Computed values

Crystal	Space group	System	Functional	Result
monoclinic CsAlF4·2H2O	C2/c	temperature: 300 K	r2SCAN	size of cubic forces relative to harmonic forces in per cent for classical thermal motion 20
Sr3Pd2O6	C2/c	at 300 K	r2SCAN	size of cubic forces relative to harmonic forces in per cent for classical thermal motion 16; percentage of the inverse lifetime of heat-carrying phonons due to four-phonon collisions 5; 100 × κC/(κP + κC) 7
orthorhombic As2BaCaMg	Cmc21	temperature: 300 K	r2SCAN+rVV10	size of cubic forces relative to harmonic forces in per cent for classical thermal motion 18; percentage of the inverse lifetime of heat-carrying phonons due to four-phonon collisions 6; 100 × κC/(κP + κC) 4
ZnFe(CO3)2	P-1	at 300 K	r2SCAN+U	size of cubic forces relative to harmonic forces in per cent for classical thermal motion 12; percentage of the inverse lifetime of heat-carrying phonons due to four-phonon collisions 7; 100 × κC/(κP + κC) 7
LaCuTe2	P2/m	at 300 K	r2SCAN+rVV10	size of cubic forces relative to harmonic forces in per cent for classical thermal motion 22; percentage of the inverse lifetime of heat-carrying phonons due to four-phonon collisions 9; 100 × κC/(κP + κC) 4
Pt2Si	I4/mmm	at 300 K	r2SCAN	size of cubic forces relative to harmonic forces in per cent for classical thermal motion 17; percentage of the inverse lifetime of heat-carrying phonons due to four-phonon collisions 17; 100 × κC/(κP + κC) 0.00
monoclinic Cu2NpS4Tl2	C2/m	temperature: 300 K	r2SCAN	size of cubic forces relative to harmonic forces in per cent for classical thermal motion 23; percentage of the inverse lifetime of heat-carrying phonons due to four-phonon collisions 26; 100 × κC/(κP + κC) 19
orthorhombic AgF8Sr2	Immm	temperature: 300 K	r2SCAN	size of cubic forces relative to harmonic forces in per cent for classical thermal motion 24; percentage of the inverse lifetime of heat-carrying phonons due to four-phonon collisions 13; 100 × κC/(κP + κC) 22